Computed values

Ba2V2O7 (P-1), electrons / r²SCAN+SOC (remark: The electrons are so heavy that they may hop rather than move in bands, which the calculation assumes) / Seebeck coefficient at 300 K (doping 1e+18 per cm³) -733 μV/K / Seebeck coefficient at 300 K (doping 1e+19 per cm³) -535 μV/K / Seebeck coefficient at 300 K (doping 1e+20 per cm³) -336 μV/K / Seebeck coefficient at 300 K (doping 1e+21 per cm³) -126 μV/K
La4Bi2O9 (P1), holes / HSE06+SOC / Seebeck coefficient at 300 K (doping 1e+18 per cm³) 668 μV/K / Seebeck coefficient at 300 K (doping 1e+19 per cm³) 470 μV/K / Seebeck coefficient at 300 K (doping 1e+20 per cm³) 271 μV/K / Seebeck coefficient at 300 K (doping 1e+21 per cm³) 79 μV/K